At the r2SCAN level, Zn2In2Ga3 (space group C2/m, monoclinic) shows a hyperbolic bandwidth of 0.00 eV and a mean interband ε″ (800–2500 nm) of 91.
According to r2SCAN+rVV10, AgBi2SbTe4 (space group P2/m, monoclinic) has a hyperbolic bandwidth of 0.00 eV and a mean interband ε″ (800–2500 nm) of 30.
According to r2SCAN, Sr2CaPd3As4 (space group P-4m2, tetragonal) has a hyperbolic bandwidth of 0.00 eV and a mean interband ε″ (800–2500 nm) of 25.
At the r2SCAN level, AcPdSbH (space group P3m1, trigonal) shows a hyperbolic bandwidth of 0.00 eV and a mean interband ε″ (800–2500 nm) of 17.